r²SCAN+rVV10 predicts that monoclinic CsMnP2S7 (C2, monoclinic) has a site moments (Mn) of 3.69 μB.
r²SCAN predicts that the interface between OsRu and a-HfO2 (remark: a learned potential made the glass; this method failed a lab check: effective work function on HfO₂) has an effective work function of 4.430 eV.
r²SCAN+rVV10 gives Cd3AsCl3 (Pnma) an electron density of states mass of 0.23 m_e, an effective density of conduction states at 300 K of 2.8e+18 per cm³, a distance to the next conduction band of 1.45 eV, a hole mass of 2.7 m_e, a hole density of states mass of 3.7 m_e and an effective density of valence states at 300 K of 1.8e+20 per cm³.
PBEsol predicts that cubic Cs2SbF6 (Fm-3m, cubic) has a shear modulus (Hill average) of 5.22 GPa, a Young's modulus (Hill average) of 13.93 GPa, an elastic constant C11 of 20.79 GPa, an elastic constant C12 of 10.57 GPa, an elastic constant C44 of 5.30 GPa and a Poisson's ratio (Hill average) of 0.334.
HSE06 + SOC predicts that electrons in the conduction band of monoclinic BaW2TeO9 (P2_1, monoclinic) has a Seebeck coefficient at 600 K (doping 1e+18 per cm³) of -780 μV/K, a Seebeck coefficient at 600 K (doping 1e+19 per cm³) of -582 μV/K, a Seebeck coefficient at 600 K (doping 1e+20 per cm³) of -384 μV/K and a Seebeck coefficient at 600 K (doping 1e+21 per cm³) of -186 μV/K.
r²SCAN predicts that orthorhombic Ca2RuPtSn4 (Amm2, orthorhombic) has an absorption of a small sphere in water (400 to 700 nm) of 15 μm²/μm³ and an absorption of a small sphere in water (700 to 1350 nm) of 7.1 μm²/μm³.
r²SCAN gives trigonal In4P2AsSb (P3m1, trigonal) (remark: without LO-TO splitting) a top optical phonon of 319 cm-1.
r²SCAN predicts that a freestanding sheet of orthorhombic MoSTe (Imm2, orthorhombic) (2 layers thick) has a surface ionization energy of 5.12 eV.
r²SCAN predicts that Ca2Au12Zn5 (R-3m) has a field gradient Vzz (Ca) of 2.04 ×10²¹ V/m², a field gradient's asymmetry (Ca) of 0.00, a quadrupole coupling size (Ca) of 2.01 MHz and a highest NQR line (Ca) of 0.431 MHz.
r²SCAN+U gives triclinic NiU3O10 (P-1, triclinic) (at T = 300 K) a cubic forces at classical thermal displacements percent of harmonic of 15, a four phonon percent of heat carrying phonons scattering of 7 and a tunnelling percent of conductivity of 7.
r²SCAN gives 8H-ZnS (P63mc) (at 600 K) a lattice thermal conductivity within one 100 nm grain (a) of 6.1 W/(m K), a lattice thermal conductivity within one 100 nm grain (b) of 6.1 W/(m K) and a lattice thermal conductivity within one 100 nm grain (c) of 4.6 W/(m K).
r²SCAN+U gives tetragonal Sr2Cu3O4Br2 (I4/mmm, tetragonal) a field gradient Vzz (Sr) of -0.132 ×10²¹ V/m², a field gradient's asymmetry (Sr) of 0.08, a quadrupole coupling size (Sr) of 0.976 MHz, a highest NQR line (Sr) of 0.163 MHz, a field gradient Vzz (O) of 7.83 ×10²¹ V/m² and a field gradient's asymmetry (O) of 0.72.
r²SCAN predicts that the (100) surface plane of orthorhombic Ta3MoCo2 (Fmm2, orthorhombic) (nonmagnetic calculation) has a work function of 4.23 eV.
r²SCAN predicts that TiPH (P-6m2) has a mean Bader charge (Ti) of 1.58 e, a mean Bader charge (P) of -1.13 e and a mean Bader charge (H) of -0.46 e.
r²SCAN+rVV10 gives Mo(110) on Nb2C(0001) (anti-CdI2 structure) a work of separation of 5.32 J/m², a work of adhesion (at most twice the metal's surface energy) of 5.32 J/m², a contact angle of 54.7 degrees and a spacing of 2.41 Å.
r²SCAN+rVV10 with HSE06 band edges gives NaCl-type LiH(100) on top of tetragonal CaHI(001) a valence offset (film less substrate) of 1.36 eV and a conduction offset (film less substrate) of 1.41 eV.
r²SCAN gives the (001) surface plane of tetragonal MnFe3Si8 (P4/mmm, tetragonal) (terminated by Si over Fe, Si, Si and Mn) a work function of 5.60 eV.
r²SCAN predicts that cubic K4AgCd3F12 (Im-3m, cubic) has an electrons per atom (filled shells, K 3p) of 6.0, a band centre from the valence band top (filled shells, K 3p) of -12.48 eV, an electrons per atom (filled shells, Ag 4d) of 9.3, a band centre from the valence band top (filled shells, Ag 4d) of -2.87 eV, an electrons per atom (filled shells, Cd 4d) of 9.9 and a band centre from the valence band top (filled shells, Cd 4d) of -6.38 eV.
r²SCAN gives tetragonal CaPd5Sn (P4/mmm, tetragonal) an energy of formation of -0.51 eV/atom.
r²SCAN+rVV10 gives monoclinic RhTi2Se6 (C2/m, monoclinic) a resistivity times mean free path along worst axis of 346 ×10⁻¹⁶ Ω m².
r²SCAN predicts that orthorhombic SrCd2 (Imma, orthorhombic) has a nearest neighbours (Cd–Cd) of 2.93 Å and a nearest neighbours (Sr–Cd) of 3.48 Å.
r²SCAN+U gives MgMnO(PO4) (Cc) (at 300 K) a frequency below which heat is carried in 100 nm grains (50%) of 95 cm-1 and a frequency below which heat is carried in 100 nm grains (90%) of 288 cm-1.
r²SCAN+rVV10 with HSE06 band edges predicts that P42/mnm MgF2(100) on Pnma GeSe(100) has a valence offset (film less substrate) of -6.60 eV and a conduction offset (film less substrate) of 1.70 eV.
PBEsol+DMFT gives monoclinic V2ReS6 (Cm, monoclinic) (ε = +1.5% along [010], all other strain components zero) a largest lasting moment of a d shell in the paramagnet of 0.193 μB, a largest instantaneous moment of a d shell of 1.790 μB and a mass enhancement of the quasiparticles of 1.162.